BaCa$_2$PdO$_5$ (Immm), electron carriers; r²SCAN + SOC (remark: The undoped crystal's own electrons and holes change the coefficient by 10 μV/K or more up to 10²⁰ per cm³ at 300 K, up to 10²⁰ at 600 K and up to 10²⁰ at 900 K, and the second set's often at heavier doping and lower temperature too. Those values hang on the overlap, and on giving electrons and holes the same relaxation time. r2SCAN can close a real gap. HSE06 gives these bands a gap of 1.29 eV); thermopower at 600 K for a doping level of 1e+18 cm⁻³: -136 uV/K; thermopower at 600 K for a doping level of 1e+19 cm⁻³: -138 uV/K; thermopower at 600 K for a doping level of 1e+20 cm⁻³: -148 uV/K; thermopower at 600 K for a doping level of 1e+21 cm⁻³: -73 uV/K
HfGeTe (P4/nmm), electron carriers; r²SCAN + SOC (remark: The undoped crystal's own electrons and holes change the coefficient by 10 μV/K or more up to 10²¹ per cm³ at 300 K, up to 10²¹ at 600 K and up to 10²¹ at 900 K, and the second set's often at heavier doping and lower temperature too. Those values, of which some even have their sign reversed, hang on the overlap, and on giving electrons and holes the same relaxation time. r2SCAN can close a real gap. HSE06 gives these bands no gap); thermopower at 600 K for a doping level of 1e+18 cm⁻³: -5 uV/K; thermopower at 600 K for a doping level of 1e+19 cm⁻³: -5 uV/K; thermopower at 600 K for a doping level of 1e+21 cm⁻³: 1 uV/K
Ba$_3$Te$_2$O$_9$ (P6$_3$/mmc), p-type transport; HSE06 + SOC; thermopower at 600 K for a doping level of 1e+18 cm⁻³: 756 uV/K; thermopower at 600 K for a doping level of 1e+19 cm⁻³: 558 uV/K; thermopower at 600 K for a doping level of 1e+20 cm⁻³: 361 uV/K; thermopower at 600 K for a doping level of 1e+21 cm⁻³: 173 uV/K
AgCuCdSnSe$_4$ (I$\bar{4}$), electron carriers; r²SCAN + SOC (remark: The undoped crystal's own electrons and holes change the coefficient by 10 μV/K or more up to 10¹⁸ per cm³ at 300 K, up to 10¹⁹ at 600 K and up to 10¹⁹ at 900 K, and the second set's often at heavier doping and lower temperature too. Those values hang on the gap, and on giving electrons and holes the same relaxation time. r2SCAN usually makes a gap too narrow. HSE06 gives these bands a gap of 0.56 eV); thermopower at 600 K for a doping level of 1e+18 cm⁻³: -70 uV/K; thermopower at 600 K for a doping level of 1e+19 cm⁻³: -91 uV/K; thermopower at 600 K for a doping level of 1e+20 cm⁻³: -83 uV/K
GaAlTe$_2$ (P$\bar{6}$m2), p-type transport; HSE06 + SOC; thermopower at 600 K for a doping level of 1e+18 cm⁻³: 474 uV/K; thermopower at 600 K for a doping level of 1e+19 cm⁻³: 280 uV/K; thermopower at 600 K for a doping level of 1e+20 cm⁻³: 111 uV/K
Na3MgHP2O8 (P-1), holes; HSE06 + SOC; thermopower at 600 K for a doping level of 1e+18 cm⁻³: 776 uV/K; thermopower at 600 K for a doping level of 1e+19 cm⁻³: 578 uV/K; thermopower at 600 K for a doping level of 1e+20 cm⁻³: 380 uV/K; thermopower at 600 K for a doping level of 1e+21 cm⁻³: 187 uV/K
Ag2CdSnS4 (Pmn21), holes; HSE06 + SOC; thermopower at 600 K for a doping level of 1e+18 cm⁻³: 608 uV/K; thermopower at 600 K for a doping level of 1e+19 cm⁻³: 411 uV/K; thermopower at 600 K for a doping level of 1e+20 cm⁻³: 227 uV/K; thermopower at 600 K for a doping level of 1e+21 cm⁻³: 111 uV/K
Ba$_3$Ag$_2$Zn$_2$P$_4$ (P$\bar{3}$m1), electron carriers; r²SCAN + SOC (remark: The undoped crystal's own electrons and holes change the coefficient by 10 μV/K or more up to 10²⁰ per cm³ at 300 K, up to 10²⁰ at 600 K and up to 10²⁰ at 900 K, and the second set's often at heavier doping and lower temperature too. Those values, of which some even have their sign reversed, hang on the overlap, and on giving electrons and holes the same relaxation time. r2SCAN can close a real gap); thermopower at 600 K for a doping level of 1e+21 cm⁻³: -70 uV/K